{"compound": "MgGa2Te2Se2", "space_group": "P1", "method": "r2SCAN with spin-orbit coupling", "r2SCAN spin splitting at the valence band maximum [meV]": 8, "r2SCAN Rashba coefficient αR at the valence band maximum [eV Å]": 0.24, "r2SCAN share of the spin texture along one axis near the VBM [%]": 88, "overall single-axis fraction of the VBM spin texture (r2SCAN) [%]": 87, "conduction-band-edge spin splitting calculated with r²SCAN [meV]": 5}
{"compound": "rhombohedral Zn₂GaZr₂N₅", "space_group": "R3m, #160", "method": "r2SCAN with spin-orbit coupling", "r2SCAN spin splitting at the valence band maximum [meV]": 0.000, "r2SCAN Rashba coefficient αR at the valence band maximum [eV Å]": 0.01, "conduction-band-edge spin splitting calculated with r²SCAN [meV]": 0.000, "CBM Rashba splitting parameter calculated with r²SCAN [eV Å]": 0.04, "ΔE_valley (VBM, r2SCAN) [meV]": 0.000}
{"compound": "tetragonal HgInAlTe₄", "space_group": "I4̄, #82", "method": "r2SCAN with spin-orbit coupling", "r2SCAN spin splitting at the valence band maximum [meV]": 0.000, "r2SCAN Rashba coefficient αR at the valence band maximum [eV Å]": 0.10, "conduction-band-edge spin splitting calculated with r²SCAN [meV]": 0.000, "CBM Rashba splitting parameter calculated with r²SCAN [eV Å]": 0.19, "r²SCAN single-axis weight of the spin polarisation at the bottom of the conduction band [%]": 50}
{"compound": "alpha-GeTe", "space_group": "R3m, #160", "method": "r2SCAN with spin-orbit coupling", "r2SCAN spin splitting at the valence band maximum [meV]": 147, "conduction-band-edge spin splitting calculated with r²SCAN [meV]": 40, "CBM Rashba splitting parameter calculated with r²SCAN [eV Å]": 1.05, "r²SCAN single-axis weight of the spin polarisation at the bottom of the conduction band [%]": 85, "overall uniaxial spin fraction at the conduction band minimum in r²SCAN [%]": 50}
{"compound": "tetragonal CsAuCl₃ perovskite", "method": "r2SCAN with spin-orbit coupling", "r2SCAN spin splitting at the valence band maximum [meV]": 0.000, "r2SCAN Rashba coefficient αR at the valence band maximum [eV Å]": 0.00, "conduction-band-edge spin splitting calculated with r²SCAN [meV]": 0.000, "CBM Rashba splitting parameter calculated with r²SCAN [eV Å]": 0.00, "ΔE_valley (VBM, r2SCAN) [meV]": 0.000}
{"compound": "monoclinic KNaPb₂O₃", "space_group": "C2, #5", "method": "r2SCAN with spin-orbit coupling", "r2SCAN spin splitting at the valence band maximum [meV]": 10, "r2SCAN Rashba coefficient αR at the valence band maximum [eV Å]": 0.39, "r2SCAN share of the spin texture along one axis near the VBM [%]": 60, "overall single-axis fraction of the VBM spin texture (r2SCAN) [%]": 60, "conduction-band-edge spin splitting calculated with r²SCAN [meV]": 176}
{"compound": "orthorhombic Cs₂PbSn", "space_group": "Pmmn, #59", "method": "r2SCAN with spin-orbit coupling", "r2SCAN spin splitting at the valence band maximum [meV]": 0.000, "r2SCAN Rashba coefficient αR at the valence band maximum [eV Å]": 0.00, "conduction-band-edge spin splitting calculated with r²SCAN [meV]": 0.000, "CBM Rashba splitting parameter calculated with r²SCAN [eV Å]": 0.00, "ΔE_valley (VBM, r2SCAN) [meV]": 0.000}
{"compound": "CaBi2IBr3", "space_group": "P21/m", "method": "r2SCAN with spin-orbit coupling", "r2SCAN spin splitting at the valence band maximum [meV]": 0.000, "r2SCAN Rashba coefficient αR at the valence band maximum [eV Å]": 0.00, "conduction-band-edge spin splitting calculated with r²SCAN [meV]": 0.000, "CBM Rashba splitting parameter calculated with r²SCAN [eV Å]": 0.00, "ΔE_valley (VBM, r2SCAN) [meV]": 0.000}